Q: What does r²SCAN give for InGa2Al2Sb5 (space group Cm, no. 8)?
A: The cell volume V is 606.5 Å³ and the number of atoms in the cell is 20.